| Crystal | Space group | System | Theory | Remark | Result |
|---|---|---|---|---|---|
| CsH₅P₂O₆ | #15 | H vacancy defect (Vac_H), 8f (0.19, 0.43, 0.4) | r2SCAN with HSE06 band edges | By its imaginary polar vibration the perfect crystal would distort at 0 K, and these numbers are for the undistorted form | zero phonon line (electron capture at charge 0) 6.41 eV; relaxation energy (electron capture at charge 0) 2.15 eV; mean phonon energy (electron capture at charge 0) 99 meV; classical barrier to nonradiative capture (electron capture at charge 0) 2.11 eV; emission peak if radiative (electron capture at charge 0) 4.26 eV; emission width at 300 K (electron capture at charge 0) 1.11 eV |
| InAsS₃ | #36 | In vacancy defect (Vac_In) | r2SCAN+rVV10 with HSE06 band edges | further charges may be stable | zero phonon line (electron capture at charge +2) 1.00 eV; relaxation energy (electron capture at charge +2) 0.29 eV; mean phonon energy (electron capture at charge +2) 34 meV; lower bound on the Huang Rhys factor (electron capture at charge +2) 8.5; classical barrier to nonradiative capture (electron capture at charge +2) 0.44 eV; emission peak if radiative (electron capture at charge +2) 0.71 eV |
| okayamalite (Ca₂SiB₂O₇) | - | Ge substituting for B (Ge_B) | r2SCAN with HSE06 band edges | - | zero phonon line (hole capture at charge -1) 4.09 eV; relaxation energy (hole capture at charge -1) 1.87 eV; mean phonon energy (hole capture at charge -1) 59 meV; lower bound on the Huang Rhys factor (hole capture at charge -1) 31.6; classical barrier to nonradiative capture (hole capture at charge -1) 0.66 eV; emission peak if radiative (hole capture at charge -1) 2.22 eV |
| Hf₂Na₅F₁₃ | #12 | F self-interstitial (Fᵢ) | r2SCAN with HSE06 band edges | further charges may be stable | zero phonon line (electron capture at charge 0) 5.50 eV; relaxation energy (electron capture at charge 0) 2.56 eV; mean phonon energy (electron capture at charge 0) 35 meV; lower bound on the Huang Rhys factor (electron capture at charge 0) 72.9; classical barrier to nonradiative capture (electron capture at charge 0) 0.84 eV; emission peak if radiative (electron capture at charge 0) 2.94 eV |
| CdAg₄Si₂S₇ | #9 | P substituting for Si (P_Si), position 4a, x/a = 0.14, y/b = 0.19, z/c = 0.72 | r2SCAN with HSE06 band edges | - | zero phonon line (hole capture at charge 0) 1.41 eV; relaxation energy (hole capture at charge 0) 0.74 eV; mean phonon energy (hole capture at charge 0) 19 meV; lower bound on the Huang Rhys factor (hole capture at charge 0) 39.4; classical barrier to nonradiative capture (hole capture at charge 0) 0.15 eV; emission peak if radiative (hole capture at charge 0) 0.66 eV |
| TaKS₅ | #14 | F substituting for S (F_S), 4e Wyckoff site, (x, y, z) = (0.45, 0.08, 0.05) | r2SCAN with HSE06 band edges | - | zero phonon line (hole capture at charge 0) 1.26 eV |
| tilasite (CaMgAsO₄F) | - | N substituting for O (N_O), 8f (0.11, 0.22, 0.62) | r2SCAN with HSE06 band edges | - | zero phonon line (electron capture at charge 0) 3.39 eV; relaxation energy (electron capture at charge 0) 1.58 eV; mean phonon energy (electron capture at charge 0) 55 meV; lower bound on the Huang Rhys factor (electron capture at charge 0) 28.7; classical barrier to nonradiative capture (electron capture at charge 0) 0.52 eV; emission peak if radiative (electron capture at charge 0) 1.81 eV |
| Cd₃MgSe₄ | #215 | Li substituting for Cd (Li_Cd) | r2SCAN+rVV10 with HSE06 band edges | further charges may be stable | zero phonon line (electron capture at charge 0) 1.68 eV; relaxation energy (electron capture at charge 0) 0.62 eV; mean phonon energy (electron capture at charge 0) 21 meV; lower bound on the Huang Rhys factor (electron capture at charge 0) 29.7; classical barrier to nonradiative capture (electron capture at charge 0) 0.46 eV; emission peak if radiative (electron capture at charge 0) 1.06 eV |
| LaSrSbTe | #160 | Sr vacancy defect (Vac_Sr) | r2SCAN+rVV10 with HSE06 band edges | - | zero phonon line (hole capture at charge +1) 0.73 eV; relaxation energy (hole capture at charge +1) 0.29 eV; mean phonon energy (hole capture at charge +1) 14 meV; lower bound on the Huang Rhys factor (hole capture at charge +1) 21.2; classical barrier to nonradiative capture (hole capture at charge +1) 0.16 eV; emission peak if radiative (hole capture at charge +1) 0.44 eV |
| Ruddlesden-Popper Al₂La₂SrO₇ | #139 | Al on the La site (Al_La) | r2SCAN with HSE06 band edges | - | zero phonon line (electron capture at charge +1) 3.48 eV; relaxation energy (electron capture at charge +1) 1.21 eV; mean phonon energy (electron capture at charge +1) 49 meV; lower bound on the Huang Rhys factor (electron capture at charge +1) 24.7; classical barrier to nonradiative capture (electron capture at charge +1) 1.07 eV; emission peak if radiative (electron capture at charge +1) 2.27 eV |
| Cs3B6H12Se4Br | P63mc | N on Se's site, site 6c at 0.23 0.77 0.6 | r2SCAN with HSE06 band edges | - | zero phonon line (electron capture at charge 0) 3.29 eV; relaxation energy (electron capture at charge 0) 0.65 eV; mean phonon energy (electron capture at charge 0) 83 meV; emission peak if radiative (electron capture at charge 0) 2.64 eV; emission width at 300 K (electron capture at charge 0) 0.57 eV |
| ThK₂SeS₂ | #12 | Pr substituting for Th (Pr_Th) | r2SCAN+rVV10 with HSE06 band edges | - | zero phonon line (electron capture at charge 0) 2.76 eV; relaxation energy (electron capture at charge 0) 0.86 eV; mean phonon energy (electron capture at charge 0) 17 meV; lower bound on the Huang Rhys factor (electron capture at charge 0) 50.2; classical barrier to nonradiative capture (electron capture at charge 0) 1.04 eV; emission peak if radiative (electron capture at charge 0) 1.90 eV |
| La2MgGeO6 | R-3 | Ge vacancy | r2SCAN with HSE06 band edges | further charges may be stable | zero phonon line (electron capture at charge -3) 4.20 eV; relaxation energy (electron capture at charge -3) 1.06 eV; mean phonon energy (electron capture at charge -3) 49 meV; lower bound on the Huang Rhys factor (electron capture at charge -3) 21.8; classical barrier to nonradiative capture (electron capture at charge -3) 2.32 eV; emission peak if radiative (electron capture at charge -3) 3.14 eV |
| MoErO₄Cl | #12 | H interstitial (Hᵢ) | r2SCAN with HSE06 band edges | - | zero phonon line (hole capture at charge 0) 2.62 eV; relaxation energy (hole capture at charge 0) 1.23 eV; mean phonon energy (hole capture at charge 0) 74 meV; lower bound on the Huang Rhys factor (hole capture at charge 0) 16.6; classical barrier to nonradiative capture (hole capture at charge 0) 0.39 eV; emission peak if radiative (hole capture at charge 0) 1.39 eV |
| monoclinic hafnium oxide | #14 | Ta substituting for Hf (Ta_Hf) | r2SCAN with HSE06 band edges | - | zero phonon line (hole capture at charge 0) 4.46 eV; relaxation energy (hole capture at charge 0) 0.83 eV; mean phonon energy (hole capture at charge 0) 79 meV; lower bound on the Huang Rhys factor (hole capture at charge 0) 10.6; classical barrier to nonradiative capture (hole capture at charge 0) 3.96 eV; emission peak if radiative (hole capture at charge 0) 3.63 eV |
| ZnCd₂Te₂Se | #36 | Cd vacancy defect (Vac_Cd) | r2SCAN+rVV10 with HSE06 band edges | further charges may be stable | zero phonon line (electron capture at charge -1) 1.01 eV; relaxation energy (electron capture at charge -1) 0.33 eV; mean phonon energy (electron capture at charge -1) 13 meV; lower bound on the Huang Rhys factor (electron capture at charge -1) 24.7; classical barrier to nonradiative capture (electron capture at charge -1) 0.35 eV; emission peak if radiative (electron capture at charge -1) 0.68 eV |
| TiBa₂S₄ | #11 | S self-interstitial (Sᵢ) | r2SCAN+rVV10 with HSE06 band edges | - | zero phonon line (hole capture at charge -2) 2.48 eV; relaxation energy (hole capture at charge -2) 0.81 eV; mean phonon energy (hole capture at charge -2) 27 meV; lower bound on the Huang Rhys factor (hole capture at charge -2) 30.3; classical barrier to nonradiative capture (hole capture at charge -2) 0.86 eV; emission peak if radiative (hole capture at charge -2) 1.67 eV |
| Ge(SeO3)2 | Pa-3 | Mn on Ge's site | r2SCAN with HSE06 band edges | further charges may be stable | zero phonon line (hole capture at charge -1) 3.53 eV; relaxation energy (hole capture at charge -1) 1.15 eV; mean phonon energy (hole capture at charge -1) 72 meV; emission peak if radiative (hole capture at charge -1) 2.38 eV; emission width at 300 K (hole capture at charge -1) 0.72 eV |
| Ca4Nb2O9 | P21/c | Ti on Nb's site, site 4e at 0.33 0.51 0.16 | r2SCAN with HSE06 band edges | - | zero phonon line (electron capture at charge 0) 3.79 eV; relaxation energy (electron capture at charge 0) 1.55 eV; mean phonon energy (electron capture at charge 0) 56 meV; lower bound on the Huang Rhys factor (electron capture at charge 0) 27.7; classical barrier to nonradiative capture (electron capture at charge 0) 0.81 eV; emission peak if radiative (electron capture at charge 0) 2.24 eV |
| germanium diselenide | #43 | As substituting for Ge (As_Ge), site multiplicity 16, Wyckoff letter b, coordinates 0.12, 0.14, -0.02 | r2SCAN+rVV10 with HSE06 band edges | - | zero phonon line (hole capture at charge 0) 1.26 eV; relaxation energy (hole capture at charge 0) 0.53 eV; mean phonon energy (hole capture at charge 0) 16 meV; lower bound on the Huang Rhys factor (hole capture at charge 0) 32.8; classical barrier to nonradiative capture (hole capture at charge 0) 0.25 eV; emission peak if radiative (hole capture at charge 0) 0.72 eV |
| maricite-type VMgAgO₄ | - | Mg vacancy defect (Va_Mg) | r2SCAN with HSE06 band edges | further charges may be stable | zero phonon line (electron capture at charge -1) 2.73 eV; relaxation energy (electron capture at charge -1) 0.68 eV; mean phonon energy (electron capture at charge -1) 63 meV; classical barrier to nonradiative capture (electron capture at charge -1) 1.54 eV; emission peak if radiative (electron capture at charge -1) 2.05 eV; emission width at 300 K (electron capture at charge -1) 0.53 eV |
| WMoSe2S2 | P-6m2 | Re on W's site | r2SCAN+rVV10 with HSE06 band edges | - | zero phonon line (hole capture at charge 0) 0.81 eV; relaxation energy (hole capture at charge 0) 0.20 eV; mean phonon energy (hole capture at charge 0) 21 meV; lower bound on the Huang Rhys factor (hole capture at charge 0) 9.4; classical barrier to nonradiative capture (hole capture at charge 0) 0.49 eV; emission peak if radiative (hole capture at charge 0) 0.62 eV |
| Zn₅Se₄S | #160 | S on the Zn site (S_Zn), position 3a, x/a = 0, y/b = 0, z/c = 0.6 | r2SCAN with HSE06 band edges | - | zero phonon line (hole capture at charge -1) 1.71 eV; relaxation energy (hole capture at charge -1) 1.06 eV; emission peak if radiative (hole capture at charge -1) 0.65 eV; emission width at 300 K (hole capture at charge -1) 0.56 eV |
| scandium carbodiimide | #167 | Sc vacancy defect (Vac_Sc) | r2SCAN with HSE06 band edges | - | zero phonon line (electron capture at charge -2) 2.67 eV; relaxation energy (electron capture at charge -2) 0.91 eV; mean phonon energy (electron capture at charge -2) 71 meV; lower bound on the Huang Rhys factor (electron capture at charge -2) 12.7; classical barrier to nonradiative capture (electron capture at charge -2) 0.86 eV; emission peak if radiative (electron capture at charge -2) 1.77 eV |